MgNd$_{2}$Ni$_{2}$ in P4/mbm, No. 127
functional: PBEsol
cell volume: 202.2 Å³
number of atoms in the cell: 10
volume per atom: 20.22 Å³

SnWS2Te2 in P3m1
functional: vdW-DF2
conventional cell volume (Z = 1): 176.8 Å³

farringtonite Mg3(PO4)2 in P21/c
functional: optB88-vdW
volume of the conventional unit cell: 320.8 Å³
number of atoms in the cell: 26

FeCoSi in P-3m1
functional: PET-OMat-S (machine-learned potential)
unit cell volume: 65.32 Å³
number of formula units Z: 2
volume per atom: 10.89 Å³

AlInO$_{3}$ in R-3, No. 148
functional: WC
volume of the unit cell (hexagonal axes, Z = 6): 316.6 Å³
volume per atom: 10.55 Å³

Hf$_{4}$PtCd in C2/m, No. 12
functional: r2SCAN
unit cell volume: 243.1 Å³
number of atoms in the cell: 12

ScHfOs$_{2}$Ir$_{6}$ in Amm2, No. 38
functional: r2SCAN
unit cell volume (20 atoms): 301.6 Å³

PtAu$_{8}$ in I4/mmm, No. 139
functional: r2SCAN
unit-cell volume (18 atoms): 310.4 Å³

RbAcGeO$_{4}$ in P2$_{1}$/m, No. 11
functional: r2SCAN
cell volume: 272.2 Å³
number of formula units Z: 2

Ba3AlN3 in P63/m
functional: r2SCAN
cell volume: 324.5 Å³
number of formula units Z: 2

ordered SnS$_{0.5}$Se$_{1.5}$ in P3m1, No. 156
functional: optB88-vdW
unit-cell volume (6 atoms): 154.0 Å³

CrPTe$_{3}$ in C2/m, No. 12
functional: r²SCAN+rVV10
conventional cell volume (40 atoms): 1096 Å³